Calculations on CoPtGe2 (P2_1/m, No. 11) with r2SCAN yield a main component Vzz of the EFG tensor at Co of -0.71 ×10²¹ V/m², a cobalt electric field gradient (EFG) asymmetry parameter of 0.67, a Co quadrupolar coupling constant CQ (absolute value) of 7.22 MHz and a Co NQR frequency ν_NQR (highest line) of 1.47 MHz. With r2SCAN, we obtain for MgZn2S3 (Cc) a mean atomic volume of 20.6 Å3/atom. Calculations on CdHg3Zn4S8 (P3m1) with r²SCANh yield a calculated energy gap of 1.27 eV. Calculations on Pnma Li3PO4(100) on Pmc21 ScAlN2(100) [wurtzite (11-20)] with r²SCAN+rVV10 yield an ideal work of separation (W_sep) of 1.01 J/m², a shortest film–substrate distance of 1.90 Å and an interface dipole barrier of -1.29 eV. Calculations on a NdPaC2(100) slab (I4_1/amd, No. 141) with r2SCAN (remark: 4f levels left out) yield a surface ionisation energy of 2.83 eV. With r2SCAN, we obtain for Cu5ZnAl (Cmcm, No. 63) a g(EF) of 0.28 per eV per atom. Calculations on the lanthanum–silicon complex (La(Hf)–Si(Hf)) in monoclinic HfO2 with HSE06 (remark: some electrons of La_Hf–Si_Hf(-3) may be the host's own; some electrons of Si_Hf(-2) may be the host's own) yield a pair binding energy (positive means attraction) for La(Hf) (q = -1) + Si(Hf) (q = -2) ⇌ (La(Hf)-Si(Hf)) (q = -3) of 0.03 eV. With r²SCAN+SOC, we obtain for RbK2CrF8 (P2/m, No. 10) a μ_orb of Cr (spins ∥ [1 0.02 −0.76]) of -0.048 μ_B and a μ_orb of Cr (spins ∥ [0 1 0.01]) of -0.049 μ_B. Calculations on TaFe2Ir (P4/mmm, No. 123) with r²SCAN+SOC yield a Fe orbital magnetic moment (spin quantization axis along c) of 0.050 μ_B and an orbital moment of Fe for a-axis magnetisation of 0.092 μ_B. Calculations on Bi3InS6 (Cmc2_1, No. 36) with r²SCAN+rVV10 and r²SCAN (remark: signs depend on the cell's orientation) yield a piezoelectric stress coefficient e15 of -2.71 C m⁻², a piezoelectric stress coefficient e24 of -0.64 C m⁻², a piezoelectric stress coefficient e31 of -1.62 C m⁻², a piezoelectric stress coefficient e32 of -1.24 C m⁻² and a piezoelectric stress coefficient e33 of 0.79 C m⁻². With HSE06, we obtain for Ba3SrHfO6 (R-3c, No. 167) an E_f of -2.99 eV per atom. Calculations on NdAuAl (P-62m, No. 189) with PBEsol (remark: doubtful: the run may have ended in a false, metastable or unconverged electronic or spin state) yield an E_f of -0.72 eV per atom. Calculations on BaPt2Ge (Pmmn, No. 59) with r2SCAN yield an interband imaginary permittivity ε″ at 3 eV of 7.8 and an interband imaginary permittivity ε″ at 5 eV of 6.2. With r2SCAN, we obtain for a S3O9(11-20) slab (R3m, No. 160) a surface ionisation energy of 9.52 eV. With r2SCAN, we obtain for TaCr2 on GaAs(001) an energy per unit interface area of 1.06 J/m². With r2SCAN, we obtain for NaCl-type BaS an E_f of -2.40 eV per atom. In experiments on it, the formation enthalpy is -465 kJ/mol, or -2.41 eV/atom (293 K). With r²SCAN+rVV10, we obtain for PaSeCl2 (P2_1/m, No. 11) an effective electron mass in the b direction of 6.3 m_e. Calculations on NbCo4Au (F-43m, No. 216) with r²SCAN+SOC yield a spin magnetization μ₀M of 0.90 T. Calculations on BaSr2CaS4 (P2/m, No. 10) with r²SCAN+rVV10 and r²SCAN yield an αh of 2.62, an E_bind of the hole polaron of 95 meV, a h⁺ polaron eff. mass of 1.4 m_e and an average LO phonon energy of 35 meV. With r²SCAN+SOC, we obtain for Nb2MoPt (P4/mmm) a mean atomic volume of 16.7 Å3/atom. Calculations on ScBiO3 (Cc, No. 9) ((100) in-plane biaxial strain of -1.5%) with r2SCAN yield a minimum optical phonon frequency ω_min at the Γ point (imaginary modes negative) of 45.40 cm^-1, a mean high-frequency relative permittivity of 5.360 and a directionally averaged long-wavelength refractive index of 2.315. With r2SCAN, we obtain for Au7In2Ge2 (C2/m) a main component Vzz of the EFG tensor at In of -6.01 ×10²¹ V/m², an indium electric field gradient (EFG) asymmetry parameter of 0.11, an In quadrupolar coupling constant CQ (absolute value) of 112 MHz, an In NQR frequency ν_NQR (highest line) of 18.7 MHz, a main component Vzz of the EFG tensor at Ge of -8.10 ×10²¹ V/m² and a germanium electric field gradient (EFG) asymmetry parameter of 0.22. Calculations on Sr2RhAu3Ga4 (P-4m2, No. 115) with r2SCAN yield a mean atomic volume of 20.6 Å3/atom. With r2SCAN, we obtain for Ca3Zn3Al8 (Immm, No. 71) a mean atomic volume of 19.6 Å3/atom.